PtPdSi2 (Pmn21); DFT-PBE; cell volume V (Z = 2) 121.7 Å³; volume per atom 15.21 Å³
Cu5Au6Si (Immm); DFT (r2SCAN); unit cell volume (Z = 2) 352.6 Å³
Cs2NaInF6 (Fm-3m); r²SCAN+rVV10; conventional cell volume (40 atoms) 684.4 Å³; volume per atom 17.11 Å³
ScGaN2 (R-3m); MACE-MPA-0 (machine-learned potential); volume of the conventional unit cell (hexagonal axes) 126.5 Å³; number of atoms in the cell 12
Ca4I5Cl3 (Cm); r²SCAN+rVV10; cell volume V (24 atoms) 865.9 Å³
rhombohedral C3S; rigid-ion Morse (force field); unit cell volume (hexagonal axes) 1132 Å³; number of atoms in the cell 81
Ga2AlAs3 (P3m1); DFT-PBE; unit cell volume (6 atoms) 142.0 Å³
alpha-ditin pyrophosphate; DFT (r2SCAN); cell volume (Z = 2) 335.7 Å³; volume per atom 15.26 Å³
BaSr7Sn16 (Pm); PET-OMAD-S (machine-learned potential); unit cell volume 746.9 Å³; number of atoms in the cell 24
InGaGe (P63/mmc); DFT-PBEsol; volume of the unit cell (6 atoms) 133.6 Å³
MgAl2HfN4 (Pc); HSEsol; unit cell volume 188.6 Å³; number of atoms in the cell 16
Pb2Ti4O9F2 (C2/m); DFT (r2SCAN); volume of the unit cell (34 atoms) 424.2 Å³; volume per atom 12.48 Å³
NiAs-type SnCu; DFT-PBEsol; unit-cell volume 73.17 Å³; number of formula units Z 2; volume per atom 18.29 Å³
LaCu2BiO2Te2 (P4mm); DFT (r2SCAN); conventional cell volume (8 atoms) 160.4 Å³
Fe7Ge4 (P-6m2); DFT (r2SCAN) (remark: doubtful); volume of the unit cell 144.4 Å³; number of formula units Z 1
CdSnSi2O7 (C2); DFT-PBE; unit-cell volume (Z = 2) 272.5 Å³
CaRu2C2 (Fddd); r²SCAN+SOC; unit cell volume (Z = 8) 537.6 Å³
Mg2PdH4 (I4/mmm); DFT (LDA); volume of the unit cell (Z = 2) 120.6 Å³
Sr11CdV24O72 (Pm); DFT (r2SCAN); unit cell volume 1336 Å³; number of formula units Z 1
Tl3Si26 (P-3m1); r²SCAN+rVV10; volume of the unit cell 616.0 Å³; number of formula units Z 1
Li3CuFe3O8 (R-3m); r²SCAN+U; unit-cell volume (hexagonal axes, Z = 3) 431.6 Å³
LuZn2In (Fm-3m); PET-OMat-S (machine-learned potential); cell volume V 318.3 Å³; number of atoms in the cell 16
HgAuF4 (P-1); DFT (r2SCAN); unit-cell volume (Z = 2) 209.8 Å³
Si3Ge (Cc); PET-OMAD-S (machine-learned potential); conventional cell volume (16 atoms) 297.4 Å³
TaMoV2C2 (Pm); hybrid DFT (HSE06); unit cell volume (Z = 1) 70.57 Å³
Cd7Se2Te5 (C2/m); DFT-PBEsol; unit cell volume 718.9 Å³; number of atoms in the cell 28; volume per atom 25.67 Å³
ZrVSb (I4/mmm); MS1; volume of the unit cell 232.0 Å³; number of formula units Z 4
Sr3BN3 (P4/mmm); hybrid DFT (HSE06); conventional cell volume 123.3 Å³; number of formula units Z 1; volume per atom 17.61 Å³
Fe4Co3PdB4 (Amm2); DFT-PBEsol; unit cell volume 214.6 Å³; number of formula units Z 2; volume per atom 8.942 Å³
SrZrB4C4 (P4/m); PET-OMAD-S (machine-learned potential); unit cell volume 99.71 Å³; number of atoms in the cell 10
CaSnAs2 (I4/mcm); r²SCAN+rVV10; unit cell volume 382.7 Å³; number of atoms in the cell 16; volume per atom 23.92 Å³
Ni3Sb (Pm-3m); DFT (r2SCAN); unit-cell volume 50.41 Å³; number of formula units Z 1